Computed values

Compound & Symmetry & Theory & Volume of the unit cell [Å³] & Number of formula units Z \\
\hline
Mn$_2$NbV$_3$O$_{12}$ & P1 & r²SCAN+U & 209.3 & 1 \\